{"compound": "Sr2AuO2F", "space_group": "#166", "method": "r2SCANh", "theoretical E_gap [eV]": 3.7}
{"compound": "Sc4Ni3Si", "space_group": "#25", "method": "DFT (r2SCAN)", "theoretical E_gap [eV]": 0.0}
{"compound": "Al3SbAs2", "space_group": "#164", "system": "P3m1 order with 33% unlike pairs", "method": "hybrid DFT (HSE06)", "theoretical E_gap [eV]": 0.0}
{"compound": "HfZr4Cu", "space_group": "#123", "method": "hybrid DFT (HSE06)", "theoretical E_gap [eV]": 0.0}
{"compound": "ZrWV4", "space_group": "F-43m", "method": "hybrid DFT (HSE06)", "theoretical E_gap [eV]": 0.0}
{"compound": "HgZn2S3", "system": "film with its surfaces parallel to the (11-20) planes, about 8 Å thick (on the ordered crystal's own axes)", "method": "hybrid DFT (HSE06)", "theoretical E_gap [eV]": 2.7}
{"compound": "GaxB1−xP (x = 0.967)", "space_group": "#186", "system": "chemically disordered alloy", "method": "hybrid DFT (HSE06)", "theoretical E_gap [eV]": 2.2}
{"compound": "W3Se3S2Te", "space_group": "#8", "system": "+2.25% shear strain between [100] and [010]", "method": "r2SCANh", "theoretical E_gap [eV]": 1.4}
{"compound": "Cu2InGaSe4", "space_group": "#121", "method": "hybrid DFT (HSE06)", "theoretical E_gap [eV]": 0.8}
{"compound": "C", "space_group": "#227", "method": "hybrid DFT (HSE06)", "theoretical E_gap [eV]": 5.3, "experimental value": "band gap 5.5 eV (diamond, 298 K)"}
{"compound": "InGa3AlN5", "space_group": "#44", "method": "optB88-vdW", "theoretical E_gap [eV]": 1.3}
{"compound": "WCo", "space_group": "#51", "method": "mBEEF", "theoretical E_gap [eV]": 0.0}
{"compound": "BaAl2Ge2", "space_group": "#139", "method": "hybrid DFT (HSE06)", "theoretical E_gap [eV]": 0.0}
{"compound": "InAl3SbAs3", "space_group": "#156", "method": "hybrid DFT (HSE06)", "theoretical E_gap [eV]": 1.2}
{"compound": "BeAlBS4", "space_group": "#82", "method": "DFT (r2SCAN)", "theoretical E_gap [eV]": 3.1}
{"compound": "MgV2Rh3Sb3", "space_group": "#9", "method": "hybrid DFT (HSE06)", "theoretical E_gap [eV]": 1.2}
{"compound": "ScAgSSe", "space_group": "#8", "system": "-3% biaxial strain in the (010) plane", "method": "PBE0", "theoretical E_gap [eV]": 2.3}
{"compound": "RbSbOSe", "space_group": "#9", "method": "hybrid DFT (HSE06)", "theoretical E_gap [eV]": 2.7}
{"compound": "Pd2PtBi2", "space_group": "#166", "method": "hybrid DFT (HSE06)", "theoretical E_gap [eV]": 0.0}
{"compound": "AuVO4", "space_group": "Imma", "method": "hybrid DFT (HSE06)", "theoretical E_gap [eV]": 0.5}
{"compound": "(110) Pd4AuZn5 surface", "space_group": "#123", "system": "8.1 Å film", "method": "HSE12s", "theoretical E_gap [eV]": 0.0}
{"compound": "Mo", "space_group": "Im-3m", "system": "+0.8% biaxial strain in the (110) plane", "method": "r2SCAN+D3(BJ)", "theoretical E_gap [eV]": 0.0, "experimental value": "unstrained Mo (Im-3m): band gap 0 eV (a metal, no gap)"}
{"compound": "Ga2Al2Sb3As", "space_group": "#25", "method": "LDA+SOC", "theoretical E_gap [eV]": 0.0}
{"compound": "TaNb2W", "space_group": "#216", "method": "DFT (r2SCAN)", "theoretical E_gap [eV]": 0.0}
{"compound": "Mg3ZnS3Te", "space_group": "Pm", "method": "PBE0", "theoretical E_gap [eV]": 3.6}
{"compound": "V3Pt5", "space_group": "#10", "system": "on the lattice of Mn3Pt5", "method": "hybrid DFT (HSE06)", "theoretical E_gap [eV]": 0.0}
{"compound": "Cu3GaTe4", "space_group": "I-42m", "method": "hybrid DFT (HSE06)", "theoretical E_gap [eV]": 0.0}
{"compound": "Gd2MgGe2", "space_group": "P4/mbm", "method": "hybrid DFT (HSE06)", "theoretical E_gap [eV]": 0.0}
{"compound": "LiTlTiF6", "space_group": "P312", "method": "r2SCAN+rVV10", "theoretical E_gap [eV]": 3.7}
{"compound": "KAg2SbS4", "space_group": "I-42m", "method": "PBE+D3", "theoretical E_gap [eV]": 0.2}
{"compound": "CsNaNbBr6", "space_group": "#163", "method": "hybrid DFT (HSE06)", "theoretical E_gap [eV]": 1.4}
{"compound": "La2MgAu4Ge3", "space_group": "#115", "method": "DFT (r2SCAN)", "theoretical E_gap [eV]": 0.0}